{"compound": "GdSiO", "space_group": "C2/m", "method": "r2SCAN", "unit cell volume (12 atoms) [Å³]": 213.7}
{"compound": "cotunnite-type strontium hydride", "space_group": "Pnma", "method": "optB88-vdW", "unit cell volume [Å³]": 176.9, "number of formula units Z": 4}
{"compound": "WZr2C2", "space_group": "R3m", "method": "PBEsol", "volume of the unit cell (hexagonal axes) [Å³]": 204.6, "number of formula units Z": 3}
{"compound": "Ga5InN6", "space_group": "Cm", "method": "PBE", "cell volume (24 atoms) [Å³]": 301.5}
{"compound": "Al2Y6O", "space_group": "Fm-3m", "method": "MS-B86bl", "cell volume V [Å³]": 888.8, "number of atoms in the cell": 36}
{"compound": "silver aluminum selenide", "space_group": "P42/m", "method": "PBEsol", "cell volume [Å³]": 224.5, "number of formula units Z": 2, "volume per atom [Å³]": 28.06}
{"compound": "VTaO5", "space_group": "Pm", "method": "PBE", "unit cell volume (7 atoms) [Å³]": 90.41}
{"compound": "NbZrSrBaO6", "space_group": "F-43m", "method": "HSE06", "cell volume [Å³]": 554.8, "number of formula units Z": 4}
{"compound": "Li2CaAs2", "space_group": "P-3m1", "method": "PBEsol", "volume of the unit cell (Z = 1) [Å³]": 102.2}
{"compound": "K4TiCO6", "space_group": "C2", "method": "r2SCAN", "unit cell volume [Å³]": 395.9, "number of formula units Z": 2}
{"compound": "Co5Ru", "space_group": "P-3m1", "method": "SevenNet-l3i5 (machine-learned potential)", "unit-cell volume [Å³]": 139.7, "number of atoms in the cell": 12}
{"compound": "Mn2Ta3B", "space_group": "P4132", "method": "PBE", "unit cell volume (Z = 4) [Å³]": 355.4, "volume per atom [Å³]": 14.81}
{"compound": "Ti3Si", "space_group": "Pmmn", "method": "PBEsol", "cell volume V [Å³]": 120.8, "number of atoms in the cell": 8}
{"compound": "Sn2Au3Ni3", "space_group": "Pm", "method": "PET-OMat-S (machine-learned potential)", "cell volume V (Z = 1) [Å³]": 129.3}
{"compound": "CoPtGeSi", "space_group": "Pmn21", "method": "PBEsol", "unit cell volume (Z = 2) [Å³]": 110.5, "volume per atom [Å³]": 13.81}
{"compound": "yttrium monochloride", "space_group": "C2/m", "method": "HSE06+D3(BJ)", "unit-cell volume (8 atoms) [Å³]": 214.4}
{"compound": "sodium sulfide", "space_group": "P63/mmc", "method": "r2SCAN", "volume of the unit cell (6 atoms) [Å³]": 120.6}
{"compound": "FeMnSe2I", "space_group": "Pmmm", "method": "r2SCAN+rVV10", "unit cell volume (Z = 2) [Å³]": 281.5}
{"compound": "1T-hafnium diselenide", "space_group": "P-3m1", "method": "LDA", "unit cell volume (3 atoms) [Å³]": 69.38}
{"compound": "Sn4Co2Pd", "space_group": "C2/m", "method": "PBEsol", "conventional cell volume (14 atoms) [Å³]": 254.9}
{"compound": "Ni6Cu5Al", "space_group": "Immm", "method": "PBEsol", "conventional cell volume [Å³]": 262.2, "number of atoms in the cell": 24, "volume per atom [Å³]": 10.93}
{"compound": "NaRbFrSb", "space_group": "P-3m1", "method": "HSE06", "unit-cell volume [Å³]": 366.6, "number of atoms in the cell": 8, "volume per atom [Å³]": 45.83}
{"compound": "Y2Sr2O5", "space_group": "C2/m", "method": "HSE06", "unit-cell volume (18 atoms) [Å³]": 287.3}
{"compound": "Al2GaSc4N7", "space_group": "R3m", "method": "PBE", "unit cell volume (hexagonal axes, 42 atoms) [Å³]": 437.1}